{"formula": "BaZnP2O7", "sg": "P-1, no. 2", "xc": "r²SCAN+D3", "cell volume [Å³]": 283.1, "number of formula units Z": 2}
{"formula": "NbWS4", "sg": "Pm, no. 6", "xc": "r²SCAN+D4", "cell volume V [Å³]": 113.0, "number of atoms in the cell": 6}
{"formula": "AgYS2", "sg": "R3m", "xc": "r2SCAN", "volume of the unit cell (hexagonal axes) [Å³]": 283.9, "number of formula units Z": 3}
{"formula": "Y2InN3", "sg": "Immm", "xc": "PBE", "cell volume (Z = 2) [Å³]": 170.7}
{"formula": "Ga2AlBi3", "sg": "P6_3mc, no. 186", "xc": "PBE", "volume of the conventional unit cell [Å³]": 401.5, "number of formula units Z": 2}
{"formula": "Ca3Cu", "sg": "Pnma, no. 62", "xc": "PBE", "unit cell volume [Å³]": 519.7, "number of formula units Z": 4}
{"formula": "CoSn2O5", "sg": "Cmcm, no. 63", "xc": "r²SCAN+U", "cell volume [Å³]": 417.9, "number of formula units Z": 4}
{"formula": "hcp Mg", "sg": "P63/mmc", "xc": "PBEsol", "unit-cell volume [Å³]": 45.06, "number of atoms in the cell": 2, "volume per atom [Å³]": 22.53}
{"formula": "LiZn2InTe4", "sg": "I-42m, no. 121", "xc": "HSE06", "cell volume (Z = 2) [Å³]": 493.3}
{"formula": "YBiAsI3", "sg": "P3, no. 143", "xc": "r²SCAN+rVV10", "unit-cell volume (Z = 4) [Å³]": 990.5}
{"formula": "ordered Al0.75In0.25As", "sg": "P-43m, no. 215", "xc": "r2SCAN", "conventional cell volume [Å³]": 193.1, "number of atoms in the cell": 8}
{"formula": "InSnTe2", "sg": "P4/mmm, no. 123", "xc": "r²SCAN+rVV10", "cell volume V [Å³]": 122.8, "number of atoms in the cell": 4}